TiNi4Ga3 (space group Im-3m); r2SCAN; unit cell volume: 196.0 Å³; number of atoms in the cell: 16
YVIr2Sb2 (space group Pmn21); r2SCAN; unit cell volume (12 atoms): 249.5 Å³; volume per atom: 20.79 Å³
LaPd4Zn (space group F-43m); N12; unit cell volume: 430.6 Å³; number of atoms in the cell: 24
In4P3As (space group Cm); GFN1-xTB (tight binding); unit cell volume: 431.2 Å³; number of atoms in the cell: 16
GeSe2 (space group P41212); vdW-DF3-opt1; unit cell volume: 312.1 Å³; number of formula units Z: 4
Yb2BeSi2O7 (space group P-421m); r2SCAN; unit cell volume: 277.2 Å³; number of formula units Z: 2
Li3GaTe4 (space group I-42m); r2SCAN (remark: doubtful: two programs disagree under PBEsol); unit cell volume: 468.3 Å³; number of atoms in the cell: 16; volume per atom: 29.27 Å³
CeScSi (space group I4/mmm); MACE-MPA-0 (machine-learned potential); unit cell volume: 281.9 Å³; number of formula units Z: 4; volume per atom: 23.50 Å³
Ga7AlP8 (space group P-4m2); PBEsol; unit cell volume: 322.5 Å³; number of formula units Z: 1
Hf2Zr7TiZn10 (space group I4mm); r2SCAN; unit cell volume (40 atoms): 716.1 Å³
omega-phase Ti; SevenNet-l3i5 (machine-learned potential); unit cell volume: 51.04 Å³; number of atoms in the cell: 3
BeSiCO (space group Pm); PBEsol; unit cell volume (Z = 2): 73.24 Å³
PbHgS2 (space group P3m1); r2SCAN (remark: doubtful); unit cell volume (4 atoms): 122.2 Å³
Cd2HgZnSe4 (space group Pm); MACE-MPA-0 (machine-learned potential); unit cell volume: 229.4 Å³; number of formula units Z: 1
15R-ZnS (space group R3m); PBE+D3(BJ); unit cell volume (hexagonal axes): 583.3 Å³; number of atoms in the cell: 30
BaAuGe3 (space group I4mm); SevenNet-l3i5 (machine-learned potential); unit cell volume (10 atoms): 236.5 Å³
Ir2Te (space group P63/mmc); MS0; unit cell volume: 108.2 Å³; number of formula units Z: 2; volume per atom: 18.04 Å³
ZrAg2Si2 (space group Fmmm); r2SCAN; unit cell volume: 340.0 Å³; number of atoms in the cell: 20; volume per atom: 17.00 Å³
ordered W0.25Mo0.75 (space group Pmma); PET-OMAD-S (machine-learned potential); unit cell volume: 123.4 Å³; number of atoms in the cell: 8
TiCoGe (space group P-62m); PBE; unit cell volume (Z = 3): 124.1 Å³
Mn3W2Cl12 (space group C2/m); r2SCAN+U+rVV10; unit cell volume (34 atoms): 849.0 Å³
NbNi3 (space group Pm-3m); optPBE-vdW; unit cell volume (4 atoms): 50.40 Å³
CePtIn (space group P-62m); LDA; unit cell volume: 191.8 Å³; number of formula units Z: 3
MgAl3ON3 (space group Pmn21); HSE06; unit cell volume (Z = 2): 173.1 Å³; volume per atom: 10.82 Å³
Li2MgTl (space group Fm-3m); LDA; unit cell volume (16 atoms): 282.4 Å³
tetragonal SrHfO3 (space group I4/mcm); r2SCAN; unit cell volume (20 atoms): 273.5 Å³
Ba3Pd2O5 (space group Immm); r2SCAN; unit cell volume (Z = 2): 337.4 Å³; volume per atom: 16.87 Å³
MgZrRu4 (space group F-43m); LDA; unit cell volume: 368.1 Å³; number of atoms in the cell: 24
SrZnSi (space group P63/mmc); r2SCAN; unit cell volume (Z = 2): 142.7 Å³; volume per atom: 23.79 Å³
MgCu2TiTe4 (space group Fmm2); CHGNet 0.3.0 (machine-learned potential); unit cell volume (32 atoms): 931.0 Å³
Ta3Ir5 (space group Amm2); r2SCAN; unit cell volume: 246.1 Å³; number of formula units Z: 2
MnPd4 (space group I4/mmm); PET-OMat-S (machine-learned potential); unit cell volume (10 atoms): 151.1 Å³